DFT results

NaGeB3 [R-3m], interstitial H by the study of a defect (r2SCAN+rVV10, against HSE06's band edges) -> defect formation enthalpy at mid-gap EF under the growth conditions most favourable to the defect 2.44 eV
orthorhombic barium disilicide, interstitial hydrogen by the study of a defect (r2SCAN, against HSE06's band edges) -> defect formation enthalpy at mid-gap EF under the growth conditions most favourable to the defect 1.06 eV
Zn₂Ti₃O₈ [P6₃mc], interstitial cobalt by the study of a defect (r2SCAN, against HSE06's band edges) -> defect formation enthalpy at mid-gap EF under the growth conditions most favourable to the defect -0.87 eV, energy to form the interstitial from its elemental reservoir at a mid-gap Fermi level -0.87 eV
KMg₂BiTe [Pnma], interstitial hydrogen by the study of a defect (r2SCAN, against HSE06's band edges, with one trapped carrier's self-interaction removed) -> defect formation enthalpy at mid-gap EF under the growth conditions most favourable to the defect 1.30 eV
CdZn₂BeTe₄ [Pmn2₁], interstitial hydrogen by the study of a defect (r2SCAN+rVV10, against HSE06's band edges) -> defect formation enthalpy at mid-gap EF under the growth conditions most favourable to the defect 1.69 eV
CdI2-type silicon disulfide [P3̄m1], interstitial nickel by the study of a defect (r2SCAN+rVV10, against HSE06's band edges) -> defect formation enthalpy at mid-gap EF under the growth conditions most favourable to the defect 0.48 eV, energy to form the interstitial from its elemental reservoir at a mid-gap Fermi level -0.04 eV
Rb₄SnO₃ [Pbca], krypton-on-rubidium substitution by the study of a defect (r2SCAN+rVV10, against HSE06's band edges, with one trapped carrier's self-interaction removed) -> defect formation enthalpy at mid-gap EF under the growth conditions most favourable to the defect 0.59 eV
Y2MoO6 [C2/c], interstitial Ni by the study of a defect (r2SCAN, against HSE06's band edges) -> defect formation enthalpy at mid-gap EF under the growth conditions most favourable to the defect 0.62 eV, energy to form the interstitial from its elemental reservoir at a mid-gap Fermi level 0.62 eV
HgMo₂Se₄ [P3̄m1], interstitial hydrogen by the study of a defect (r2SCAN+rVV10, against HSE06's band edges) -> defect formation enthalpy at mid-gap EF under the growth conditions most favourable to the defect 1.68 eV
Zr₈O₈TeSe₃S₄ [P4mm], interstitial hydrogen by the study of a defect (r2SCAN+rVV10, against HSE06's band edges) -> defect formation enthalpy at mid-gap EF under the growth conditions most favourable to the defect 1.03 eV
Ag₂CdSnSe₂S₂ [C2], nitrogen-on-sulfur substitution by the study of a defect (r2SCAN+rVV10, against HSE06's band edges) -> defect formation enthalpy at mid-gap EF under the growth conditions most favourable to the defect 3.43 eV
Hf₃ZrO₈ [P1̄], oxygen-site vacancy by the study of a defect (r2SCAN, against HSE06's band edges) -> defect formation enthalpy at mid-gap EF under the growth conditions most favourable to the defect -0.69 eV